A (10-10) slab of hexagonal AgIn (space group P6/mmm) (13.1 Å thick) was studied in PBEsol, where its computed energy gap equals 0.0 eV.
amorphous Sb20Si16Se64 was studied in r2SCAN+rVV10 (remark: a learned potential made the glass; its conductivities tend to be high), where its minimum thermal conductivity κ_min at 300 K from the Cahill model equals 0.26 W/mK, its high-temperature amorphous limit of thermal conductivity (Cahill–Pohl) equals 0.26 W/mK, its vL equals 2.24 km/s and its transverse sound velocity equals 1.20 km/s.
Within r2SCAN, trigonal AlMo2N5 (space group P-3) is found to have a volume of 14 Å^3/atom.
orthorhombic MgCaZn3Se5 (space group Imm2) was studied in PBEsol (remark: without LO-TO splitting), where its highest-frequency Γ mode without LO–TO splitting equals 324 cm⁻¹.
Within PBEsol, tetragonal Ta5Mn4Fe (space group P4/mmm) (P = 16 GPa) is found to have a D(E) averaged from about 0.2 eV below to about 0.2 eV above EF of 0.375 states/eV per atom, a spin polarisation in the vicinity of the Fermi level of 37.36 % and a maximum site-projected spin moment of 0.720 μ_B.
Within r2SCAN+rVV10, orthorhombic Cs3GaTe4 (space group Imm2) is found to have a normalized first moment of the occupied Te 5s projected density of states about EF of -10.16 eV, a tellurium 5p occupation number per atom of 4.7 and a normalized first moment of the occupied Te 5p projected density of states about EF of -1.38 eV.
Within HSE06, SrFeP2O7 (space group P21/c) is found to have a computed minimum direct band gap of 4.24 eV.
orthorhombic RuBr3 (space group Pmmn) was studied in r2SCAN+rVV10, where its b-axis hole effective mass equals 4.0 mₑ, its hole effective mass along the a axis equals 4.4 mₑ and its hole effective mass along [001] equals 4.5 mₑ.